According to r2SCAN meta-GGA, Ta₃TiCa₃N₈ [R3̄m] has a plasma frequency of 3.08 eV, a rms Fermi velocity of 5.44 ×10⁵ m/s, a resistivity times mean free path of 28.3 ×10⁻¹⁶ Ω m², a lowest plasma frequency of 2.85 eV, a highest plasma frequency of 3.19 eV and a resistivity times mean free path along best axis of 27.1 ×10⁻¹⁶ Ω m². According to r2SCAN meta-GGA, Sn₂Pd₉Ti [P4/mmm] has a plasma frequency of 2.69 eV, a rms Fermi velocity of 4.74 ×10⁵ m/s, a resistivity times mean free path of 33.2 ×10⁻¹⁶ Ω m², a lowest plasma frequency of 2.42 eV, a highest plasma frequency of 2.81 eV and a resistivity times mean free path along best axis of 30.7 ×10⁻¹⁶ Ω m². At the r2SCAN meta-GGA level, AlNi₄Y [Cmmm] shows a plasma frequency of 3.94 eV, a rms Fermi velocity of 4.09 ×10⁵ m/s, a resistivity times mean free path of 14.0 ×10⁻¹⁶ Ω m², a lowest plasma frequency of 3.82 eV, a highest plasma frequency of 4.10 eV and a resistivity times mean free path along best axis of 13.0 ×10⁻¹⁶ Ω m². At the r2SCAN meta-GGA level, Al₃Ir₂CoZrHf₂ [Amm2] shows a plasma frequency of 2.41 eV, a rms Fermi velocity of 2.70 ×10⁵ m/s, a resistivity times mean free path of 26.1 ×10⁻¹⁶ Ω m², a lowest plasma frequency of 1.71 eV, a highest plasma frequency of 3.38 eV and a resistivity times mean free path along best axis of 14.7 ×10⁻¹⁶ Ω m².